First-principles data

When InZnScC2 (P-4m2) is calculated with PBEsol, the unit cell volume is 75.84 Å³ and the number of atoms in the cell is 5.

We ran PET-OMat-S+D3(BJ) (machine-learned potential) on BiTe2Cl4 (P-1) and found that its unit cell volume (Z = 2) is 455.6 Å³.

We ran PET-OMat-S (machine-learned potential) on NiInCo4 (P-6m2) and found that its unit cell volume (Z = 1) is 76.63 Å³ and its volume per atom is 12.77 Å³.

When Ag4AuSc5 (P4/mmm) is calculated with r²SCAN, the unit cell volume is 198.3 Å³, the number of atoms in the cell is 10 and the volume per atom is 19.83 Å³.

We ran PBE on Ti2CN (P3m1) and found that its unit cell volume is 118.8 Å³ and its number of formula units Z is 3.

We ran r²SCAN on Be3Ni2B (P6_3/mmc) and found that its unit cell volume is 93.36 Å³ and its number of formula units Z is 2.

We ran PBE on rock-salt BiHo and found that its unit cell volume (8 atoms) is 250.3 Å³ and its volume per atom is 31.29 Å³.

When GaAl4CuO8 (R3m) is calculated with AM05, the unit cell volume (hexagonal axes, Z = 3) is 398.5 Å³.

We ran r²SCAN on In4MgSc3 (I4/mmm) and found that its unit cell volume is 353.8 Å³ and its number of formula units Z is 2.

We ran PBEsol on B4NP2As (Pm) and found that its unit cell volume is 84.02 Å³ and its number of formula units Z is 1.

When VMgN2 (R-3m) is calculated with BLYP, the unit cell volume (hexagonal axes) is 116.0 Å³ and the number of formula units Z is 3.

We ran r²SCAN on LuCo2 (I41/amd) and found that its unit cell volume (12 atoms) is 175.6 Å³ and its volume per atom is 14.63 Å³.

We ran PBEsol on Ru2PdNi3GeSi2 (Amm2) and found that its unit cell volume (18 atoms) is 220.4 Å³.

We ran PET-OMat-S (machine-learned potential) on Mg4TeSe3 (P-43m) and found that its unit cell volume is 229.8 Å³ and its number of formula units Z is 1.

When TiW2HfO8 (Imm2) is calculated with PET-OMAD-S (machine-learned potential), the unit cell volume is 271.3 Å³ and the number of atoms in the cell is 24.

We ran AM05 on PdSr2O4 (Cmmm) and found that its unit cell volume is 232.6 Å³ and its number of atoms in the cell is 14.